Computed values

intermetallic Sr<sub>2</sub>PtCu<sub>3</sub> (Pmm2) by r²SCAN → reflectance (λ = 450 nm) 47 %, reflectance (λ = 550 nm) 45 %, reflectance (λ = 633 nm) 46 %, reflectance (λ = 650 nm) 46 %
Ba6Sc2Al4O15 (P2/c), O vacancy, site 4g at 0.32 0.18 0.69, in the growth that favours it most by r2SCAN with HSE06 band edges (remark: further charges may be stable) → formation energy with the Fermi level at midgap -1.39 eV
CaVOS<sub>2</sub> (C2/m) by r²SCAN → spin polarization of the current 46 %
sodium tin vanadium bromide (NaSn<sub>2</sub>VBr<sub>8</sub>) (P2/m) by r2SCAN+U+rVV10 shifted to the HSE06 gap → theoretical absorption threshold measured from the band-gap energy 0.23 eV, absorption threshold for vertical transitions at α = 10 μm⁻¹ 3.08 eV, α<sub>dir</sub>(589 nm) 5.2 per μm, ideal PCE at 0.5 μm absorber thickness (direct transitions only) 21.6 %